Simulation summary

Ta2NbGeSi5 [C2]
functional: PBEsol
K<sub>0</sub>: 189 GPa

intermetallic DyNi2Ga [Pnma]
functional: r2SCAN
theoretical density: 9.23 g/cm³
energy above the convex hull of competing phases: 43 meV/atom
electronic DOS g(E<sub>F</sub>): 0.63 per eV per atom

Zr<sub>2</sub>Ir [I4/mcm], (110) slab, terminated by a half-occupied layer of Zr, with Zr beneath
functional: r2SCAN
Δz of surface Zr (positive away from the slab center): -0.31 Å

Fm-3m LaTe(100) on top of F-43m GaN(100)
functional: r²SCAN+rVV10
remark: this method failed a lab check: work of separation
interface separation energy: 3.04 J/m2

silver pyrotungstate [P-1]
functional: r2SCAN
electron effective mass m<sub>e</sub>* at 17° from c: 0.40 m0
m<sub>e</sub>* at 17° from the (100) plane normal: 4.1 m0
electron effective mass at 12° from the normal to the ac plane: 21 m0

Hf<sub>0.5</sub>Si<sub>0.5</sub>O<sub>1.71</sub>N<sub>0.19</sub> in contact with GaN
functional: r2SCAN
remark: a learned potential made the glass
density of the dielectric: 5.445 g/cm³
ion-clamped dielectric constant of the insulator: 3.186

HfVAl [Amm2]
functional: r2SCAN
ħω_p: 1.23 eV
rms electron group velocity at E<sub>F</sub>: 1.19 ×10⁵ m/s
ρ<sub>0λ</sub> product: 41.7 ×10⁻¹⁶ Ω m²
minimum plasma frequency: 1.05 eV
maximum plasma energy ħω_p: 1.53 eV
ρ<sub>0λ</sub> along the best axis: 28.1 ×10⁻¹⁶ Ω m²

Nd3CuSiS7 [P63], at 600 K
functional: r2SCAN
lattice thermal conductivity along the a axis within a single 100 nm grain: 0.95 W m⁻¹ K⁻¹
lattice thermal conductivity κ<sub>L</sub> of an individual 100 nm crystallite along the b axis: 0.95 W m⁻¹ K⁻¹
lattice thermal conductivity along the c axis within a single 100 nm grain: 1.3 W m⁻¹ K⁻¹

BaMn<sub>2</sub>Bi<sub>2</sub> [I4/mmm]
functional: r²SCAN+rVV10
remark: without LO-TO splitting
highest phonon wavenumber at q = 0 (without LO–TO splitting): 188 1/cm

α-divanadium pentoxide [Pmmn], nitrogen atom occupying an oxygen lattice site, at (0.25, 0.57, 1.0) on a 4e lattice site
functional: HSE06
transition level ε(+3/+2) measured from the VBM: 1.84 eV
transition level ε(+3/+2) measured down from the CBM: 1.42 eV

C<sub>12</sub>H<sub>2</sub>AgCl<sub>2</sub>N<sub>4</sub> [P2/c]
functional: r²SCAN+rVV10
mean Bader atomic volume of silver: 18.4 Å^3
mean Bader atomic volume of carbon: 9.0 Å^3
mean Bader atomic volume of nitrogen: 18.2 Å^3
mean Bader atomic volume of hydrogen: 5.3 Å^3
mean Bader atomic volume of chlorine: 25.8 Å^3

Sr3SeF3 [R-3]
functional: r2SCAN
CBM effective mass: 1.80 m0

Au<sub>2</sub>InBi [P4/mmm]
functional: PET-MAD-S 1.6 (machine-learned potential)
K<sub>0</sub>: 75 GPa

In0.3125Al0.6875Sb/MgSe0.3125Te0.6875 on Zn0.5625Cd0.4375Te(110)
functional: HSE06 with spin–orbit coupling
remark: this method failed a lab check: barrier for electrons
conduction band offset E<sub>c</sub>(MgSe<sub>0.3125</sub>Te<sub>0.6875</sub>) − E<sub>c</sub>(In<sub>0.3125</sub>Al<sub>0.6875</sub>Sb): -0.042 eV

Cs10MoAs14O3SI2 [P1]
functional: r2SCAN
ε<sub>∞</sub> (r2SCAN): 4.31

melt-quenched amorphous SiGeO<sub>x</sub> (Si:Ge = 65:35)
functional: r²SCAN+rVV10
remark: a learned potential made the glass
average Born dynamical charge of germanium: 3.21 e
average Born dynamical charge of oxygen: -1.62 e
average Born dynamical charge of silicon: 3.24 e

AgZrPd2 [P4/mmm]
functional: PBEsol
lowest ω<sub>opt</sub>(Γ) (< 0 if imaginary): 117.5 1/cm

BiThTe [P4/nmm]
functional: r²SCAN+rVV10
N_6s(E<sub>F</sub>) of Bi in states/(eV·Bi atom): 0.029
N_6p(E<sub>F</sub>) of Bi in states/(eV·Bi atom): 0.25
N_6d(E<sub>F</sub>) of Th in states/(eV·Th atom): 0.54
N_5f(E<sub>F</sub>) of Th in states/(eV·Th atom): 0.49
N_5s(E<sub>F</sub>) of Te in states/(eV·Te atom): 0.007
N_5p(E<sub>F</sub>) of Te in states/(eV·Te atom): 0.041

Mg<sub>5</sub>Zr<sub>2</sub>Rh<sub>3</sub> [P4/mmm]
functional: r2SCAN
G: 34 GPa
Young's modulus: 87 GPa

Pb<sub>3</sub>GeSn<sub>2</sub>S<sub>2</sub>Se<sub>4</sub> [Amm2]
functional: PBEsol
remark: doubtful: the gap is so narrow that the bands may be inverted
hole conductivity effective mass (directional harmonic mean): 0.151 m0

Fm-3m Pt(100) on top of P2<sub>1</sub>2<sub>1</sub>2<sub>1</sub> BeO<sub>2</sub>H<sub>2</sub>(001)
functional: r²SCAN+rVV10
minimum atom–atom distance between film and substrate: 2.16 Å
dipole potential step across the interface: 1.43 eV

BaIr2P2 [P3221]
functional: r²SCAN+rVV10
theoretical density: 10.00 g/cm³
energy above the convex hull of competing phases: 21 meV/atom
cohesive energy: 5.88 eV atom⁻¹

Sc5ZrRu6 [Immm]
functional: r2SCAN
stiffness matrix element C<sub>44</sub>: 49.3 GPa
stiffness matrix element C<sub>55</sub>: 97.0 GPa
stiffness matrix element C<sub>66</sub>: 49.5 GPa

Fe2CoRh9 [P4/mmm]
functional: r2SCAN
iron 3d occupation number per atom: 6.4
centre of gravity of the occupied Fe 3d states with respect to the Fermi energy: -3.63 eV
cobalt 3d occupation number per atom: 7.5
centre of gravity of the occupied Co 3d states with respect to the Fermi energy: -3.12 eV
rhodium 4d occupation number per atom: 8.2
centre of gravity of the occupied Rh 4d states with respect to the Fermi energy: -2.89 eV